Calculated properties

Crystal; Symmetry; Method; Result
SrFeTi(PO₄)₃; R3c, #161; r²SCAN+U; "volume of the unit cell (hexagonal axes) 1419 Å³; number of formula units Z 6"
CScMo; P3m1, #156; DFT (PBEsol); "unit-cell volume 128.6 Å³; number of atoms in the cell 9"
Ti₂FeB₆; R-3m, #166; DFT (r2SCAN); "unit cell volume (hexagonal axes) 228.2 Å³; number of atoms in the cell 27"
K2AgSb; Cmcm; DFT (PBEsol); unit cell volume (Z = 4) 529.7 Å³